First-principles data

When Ac3O4I (space group P4/mmm) (at 300 K) is calculated with r²SCAN, the lattice thermal conductivity is 4.0 W/(m K), the isotopically pure lattice thermal conductivity is 4.0 W/(m K), the lattice thermal conductivity in 100 nm grains is 3.0 W/(m K), the lattice thermal diffusivity is 2.5 mm²/s, the isochoric heat capacity is 1.58 MJ/(m³ K) and the heat capacity weighted anharmonic linewidth percent of frequency is 2.1.

When orthorhombic Ga5P3STe2 (space group Pmm2) (at 600 K) is calculated with r²SCAN, the lattice thermal conductivity (a) is 7.8 W/(m K), the lattice thermal conductivity (b) is 4.9 W/(m K) and the lattice thermal conductivity (c) is 4.1 W/(m K).

We ran r²SCAN on triclinic Cd2B2O5 (cadmium pyroborate) (space group P-1) (at 300 K) and found that its lattice thermal conductivity (a) is 2.9 W/(m K), its lattice thermal conductivity (b) is 2.3 W/(m K) and its lattice thermal conductivity (c) is 2.2 W/(m K).

When SmNbO4 (space group C2/c) (at 300 K) is calculated with r²SCAN, the lattice thermal conductivity is 4.1 W/(m K), the isotopically pure lattice thermal conductivity is 4.1 W/(m K), the lattice thermal conductivity in 100 nm grains is 3.2 W/(m K), the lattice thermal diffusivity is 1.7 mm²/s, the isochoric heat capacity is 2.45 MJ/(m³ K) and the heat capacity weighted anharmonic linewidth percent of frequency is 2.6.

When monoclinic BaF5Fe (space group P2_1/c) (at 300 K) is calculated with r²SCAN+U, the lattice thermal conductivity is 1.1 W/(m K), the isotopically pure lattice thermal conductivity is 1.1 W/(m K), the lattice thermal conductivity in 100 nm grains is 1.0 W/(m K), the lattice thermal diffusivity is 0.48 mm²/s, the isochoric heat capacity is 2.34 MJ/(m³ K) and the heat capacity weighted anharmonic linewidth percent of frequency is 4.8.

When orthorhombic KAuO2 (potassium aurate) (space group Pmmm) (at 300 K) is calculated with r²SCAN, the lattice thermal conductivity (a) is 28 W/(m K), the lattice thermal conductivity (b) is 2.1 W/(m K) and the lattice thermal conductivity (c) is 2.5 W/(m K).

When wurtzite-stannite Cu2MgS4Si (at 300 K) is calculated with r²SCAN, the lattice thermal conductivity is 4.7 W/(m K), the isotopically pure lattice thermal conductivity is 4.8 W/(m K), the lattice thermal conductivity in 100 nm grains is 2.2 W/(m K), the lattice thermal diffusivity is 2.5 mm²/s, the isochoric heat capacity is 1.93 MJ/(m³ K) and the heat capacity weighted anharmonic linewidth percent of frequency is 2.7.

When orthorhombic ThSe2 (thorium diselenide) (space group Pnma) (at 600 K) is calculated with r²SCAN+rVV10, the lattice thermal conductivity (a) is 0.95 W/(m K), the lattice thermal conductivity (b) is 0.83 W/(m K) and the lattice thermal conductivity (c) is 0.84 W/(m K).

When Er2SiO5 (space group P21/c) (at 600 K) is calculated with r²SCAN, the lattice thermal conductivity (a) is 1.4 W/(m K), the lattice thermal conductivity (b) is 1.9 W/(m K) and the lattice thermal conductivity (c) is 1.9 W/(m K).

We ran r²SCAN+rVV10 on orthorhombic SrIn2S4 (strontium indium sulfide) (space group Cccm) (at 300 K) and found that its lattice thermal conductivity is 2.7 W/(m K), its isotopically pure lattice thermal conductivity is 2.8 W/(m K), its lattice thermal conductivity in 100 nm grains is 1.8 W/(m K), its lattice thermal diffusivity is 1.8 mm²/s, its isochoric heat capacity is 1.49 MJ/(m³ K) and its heat capacity weighted anharmonic linewidth percent of frequency is 2.4.

When triclinic BiO7Y3 (space group P-1) (at 300 K) is calculated with r²SCAN, the lattice thermal conductivity is 3.2 W/(m K), the isotopically pure lattice thermal conductivity is 3.2 W/(m K), the lattice thermal conductivity in 100 nm grains is 2.3 W/(m K), the lattice thermal diffusivity is 1.3 mm²/s, the isochoric heat capacity is 2.41 MJ/(m³ K) and the heat capacity weighted anharmonic linewidth percent of frequency is 3.4.

When KMgTiCl6 (space group C2/c) (at 300 K) is calculated with r²SCAN+U+rVV10, the lattice thermal conductivity (a) is 1.3 W/(m K), the lattice thermal conductivity (b) is 1.2 W/(m K) and the lattice thermal conductivity (c) is 0.57 W/(m K).

We ran r²SCAN on monoclinic CClLaN2 (space group P2_1/m) (at 600 K) and found that its lattice thermal conductivity is 1.9 W/(m K), its isotopically pure lattice thermal conductivity is 1.9 W/(m K), its lattice thermal conductivity in 100 nm grains is 1.7 W/(m K), its lattice thermal diffusivity is 0.86 mm²/s, its isochoric heat capacity is 2.24 MJ/(m³ K) and its heat capacity weighted anharmonic linewidth percent of frequency is 5.4.

We ran r²SCAN+rVV10 on 4H-SnSe2 (space group P63mc) (at 600 K) and found that its lattice thermal conductivity is 3.4 W/(m K), its isotopically pure lattice thermal conductivity is 3.5 W/(m K), its lattice thermal conductivity in 100 nm grains is 2.6 W/(m K), its lattice thermal diffusivity is 2.2 mm²/s, its isochoric heat capacity is 1.56 MJ/(m³ K) and its heat capacity weighted anharmonic linewidth percent of frequency is 3.3.

When triclinic La2LiO6V (space group P-1) (at 300 K) is calculated with r²SCAN, the lattice thermal conductivity is 3.9 W/(m K), the isotopically pure lattice thermal conductivity is 3.9 W/(m K), the lattice thermal conductivity in 100 nm grains is 3.0 W/(m K), the lattice thermal diffusivity is 1.7 mm²/s, the isochoric heat capacity is 2.29 MJ/(m³ K) and the heat capacity weighted anharmonic linewidth percent of frequency is 2.1.

We ran r²SCAN on orthorhombic AuRhS3Sn (space group Cmcm) (at 300 K) (remark: metallic, and in good metals electrons carry most of the heat; the lattice part leaves out scattering by electrons, so may be too high) and found that its lattice thermal conductivity (a) is 2.2 W/(m K), its lattice thermal conductivity (b) is 0.53 W/(m K) and its lattice thermal conductivity (c) is 1.6 W/(m K).